Simulation summary

Sr3Ag4Sn7 (C2/m) / DFT (r2SCAN) / plasma frequency: 3.67 eV / RMS Fermi velocity: 6.43 ×10⁵ m/s / interconnect figure of merit ρλ: 25.2 ×10⁻¹⁶ Ω m² / plasma frequency along the direction where it is lowest: 2.71 eV / maximum plasma frequency: 4.25 eV / ρλ product along the best axis: 19.2 ×10⁻¹⁶ Ω m²
YCu6Ge2 (P4/mmm) / DFT (r2SCAN) / plasma frequency: 5.65 eV / RMS Fermi velocity: 7.17 ×10⁵ m/s / interconnect figure of merit ρλ: 11.7 ×10⁻¹⁶ Ω m² / plasma frequency along the direction where it is lowest: 5.51 eV / maximum plasma frequency: 5.92 eV / ρλ product along the best axis: 11.0 ×10⁻¹⁶ Ω m²